Laves phase U2Fe3Ge by r²SCAN -> shear modulus μ 27 GPa, tensile modulus 75 GPa
Y5Bi4S (I4/m, #87) by r2SCAN+rVV10 (remark: metallic, and in good metals electrons carry most of the heat) -> ratio of bulk modulus to shear modulus 1.62, longitudinal acoustic velocity 3.99 km/s, shear wave velocity 2.32 km/s, average elastic wave velocity v_m 2.57 km/s, θ_D 249 K, theoretical minimum κ_L 0.51 W m-1 K-1
KHgSbS3(001) surface (C2/c, #15), terminated by K over Sb by r2SCAN+rVV10 -> isotropic part of the surface stress tensor (positive for tension) -0.1 N/m
Cu6ZnSi (P-6m2, #187) by r²SCAN -> imaginary dielectric function ε_2 (interband only) at 0.5 eV 67, imaginary dielectric function ε_2 (interband only) at 0.75 eV 77, imaginary dielectric function ε_2 (interband only) at 1 eV 54, imaginary dielectric function ε_2 (interband only) at 1.25 eV 23, imaginary dielectric function ε_2 (interband only) at 1.5 eV 12, imaginary dielectric function ε_2 (interband only) at 2 eV 7.4
baddeleyite-type niobium oxynitride, C on the O site by HSE06 -> (+4/+2) CTL above the VBM 1.59 eV, (+4/+2) CTL below the CBM 1.17 eV, (+2/+1) CTL above the VBM 2.01 eV, (+2/+1) CTL below the CBM 0.75 eV
Al2S2Se (Imm2, #44) by PBEsol -> lowest zone-centre optic mode frequency (negative when imaginary) 51.10 cm-1
Y4MgFe (C2/m, #12) by r²SCAN -> average volume of yttrium atoms by Bader partitioning 25.5 Å3, average volume of magnesium atoms by Bader partitioning 37.2 Å3, average volume of iron atoms by Bader partitioning 29.4 Å3
Nb4SiSb2 (I4/mcm, #140) by r²SCAN -> ρλ along the worst axis 22.9 ×10⁻¹⁶ Ω m²